DFT results

Task: estimate the DFT (PBEsol) result for Cr2Zn (I4/mmm) (on the lattice of Cr2Al).
Answer: wavenumber of the lowest-lying optical phonon at the Brillouin zone centre (negative if imaginary) -61.58 1/cm

Q: What does DFT (r2SCAN) give for the indium molybdenum oxide In2MoO6 (P2/c, No. 13)?
A: The atomic volume is 12.3 A^3/atom.

Q: What does r2SCAN+rVV10 give for cubic SiC2N4(100) on top of tetragonal InGaP2(100) [zincblende (110)], fit 2?
A: The work of interfacial separation is 0.791 J/m^2, the shortest interatomic distance across the interface is 1.74 angstrom and the interface dipole potential step ΔV is 1.36 eV.

Q: What does DFT (r2SCAN) give for intermetallic Ti2Nb3Cu2 (I4/mmm, No. 139)?
A: The net magnetization is 0.00 μB/atom.

Task: estimate the DFT-LDA result for Si2GeC (P-4m2, No. 115).
Answer: density of states within about 0.4 eV of the Fermi energy 0.167 states/eV per atom

Task: estimate the DFT (r2SCAN) result for Nd2Mn2AlGeSi2 (Amm2, No. 38) (remark: 4f moments left out).
Answer: largest site-resolved magnetic moment 3.60 Bohr magnetons, magnetisation μ_0M 0.00 T, magnitude of the spin polarization at the Fermi level 0.00 % and energetic preference for ferromagnetism over the lowest-lying alternative ordering -57 meV per magnetic atom

Q: What does DFT (r2SCAN) give for intermetallic SrNi2Al9 (11-20) (P6/mmm, No. 191) (terminated by a half-occupied layer of Al, with 2 Al and SrNi2Al3 beneath)?
A: The azimuthally averaged tensile surface stress is 1.6 N/m.

Task: estimate the DFT (r2SCAN) result for TbMn6Ge6 (P6/mmm).
Answer: resistivity × MFP, worst axis 91.6 ×10⁻¹⁶ Ω m²